Calculated properties

SCAN+rVV10 run on CsCl-type AlIr, +0.75% biaxial strain in the (111) plane finished: total energy per atom referenced to zero strain = 3.616 meV/atom, mean in-plane stress (negative in compression) = 4.178 GPa
HSE06 with spin–orbit coupling run on ordered HgTe₀.₇₅S₀.₂₅ in P4̄m2, No. 115, free carriers (electrons) finished: 600 K Seebeck coefficient when doped to 1e+18 carriers per cubic centimeter = -77 uV/K, 600 K Seebeck coefficient when doped to 1e+19 carriers per cubic centimeter = -92 uV/K
DFT-r2SCAN run on GaN₂Ti₃ in P6₃/mmc, No. 194, dilute Bi impurity (remark: it replaces Ga; with a chemical potential of -0.75 eV for the replaced atom) finished: solution energy referenced to the solute's elemental chemical potential = 0.56 eV
DFT-PBEsol run on B₃Hf₃Sn₂ in P6̄m2, No. 187 finished: calculated density = 11.11 g/cc, energy relative to the most stable decomposition products = 19 meV/atom, electronic density of states at the Fermi level N(E_F) = 0.17 per eV per atom
DD-RSH-CAM run on C3H12AlN in R3m, at 3 GPa finished: computed energy gap = 8.8 eV
HSEsol+SOC run on Cl₆K₂LiTl in Fm3̄m, No. 225 finished: computed minimum direct energy gap = 2.817 eV
r²SCAN+U run on CaFeO₆Te in P3̄1c, No. 163 finished: ΔE_f = -1.8 eV per atom
r²SCAN+rVV10 run on SnTe in R-3m finished: calculated density = 6.08 g/cc, energy relative to the most stable decomposition products = 22 meV/atom, cohesive energy = 3.25 eV per atom, electronic density of states at the Fermi level N(E_F) = 0.03 per eV per atom [measured: SnTe (Fm-3m): cohesive energy 568 kJ/mol (heats of formation); SnTe (cubic, Fm-3m): density 6.45 g/cm³]
r²SCAN+rVV10 run on InSbSe₄ in P2/m, No. 10, 121Sb Mössbauer spectrum finished: δ(Sb) relative to InSb = 0.98 mm/s, Mössbauer quadrupole coupling of antimony = 1.47 mm/s, EFG V_zz (Sb) = -3.34 ×10²¹ V/m², asymmetry parameter of the electric field gradient at Sb = 0.08
DFT-r2SCAN run on Ge₃Ir₄(110) in I4̄3d, No. 220 (remark: perhaps lowered by a distortion) finished: E_surf = 0.3 J/m²
r²SCAN+rVV10 run on Fm3̄m Li₃Sb(110)/Fm3̄m Li₂S(110) interface finished: work of separation W_sep = 0.515 J/m², shortest interatomic distance across the interface = 2.44 Å, interface dipole = 0.722 eV
DFT-r2SCAN run on CsTaNiS3 in P21/m finished: reflectance dip wavelength = 440 nm, reflectance at the dip = 25 %
MACE-MPA-0 (machine-learned potential) run on ordered Hf₀.₅Zr₀.₂₅Ti₀.₂₅N in C2/m, No. 12, -1% uniaxial strain along [100] finished: total energy per atom referenced to zero strain = 1.095 meV/atom, uniaxial stress (+ tensile, − compressive) = -3.084 GPa
r²SCAN+rVV10 run on HfSe₂/MoSe₂ bilayer finished: E_b = 15.45 meV/Å^2, vdW gap width = 3.529 Å, interface dipole = 0.037 eV
DFT-HSE06 run on monoclinic HfO₂ in P2₁/c, No. 14, strontium dopant on a hafnium site next to a sulfur dopant on an oxygen site (Sr_{Hf}–S_{O}) (remark: S_O–Sr_Hf(+4) may not be converged) finished: transition level ε(2+/4+) measured from the VBM = 1.60 eV, transition level ε(2+/4+) measured down from the CBM = 4.09 eV
DFT-r2SCAN run on Cr₄ScW in F4̄3m, No. 216, neutral chromium monovacancy (V_{Cr}), 24-atom cell finished: mean outward relaxation of the nearest neighbours around the defect = -0.073 Å, maximum atomic displacement in the host lattice = 0.097 Å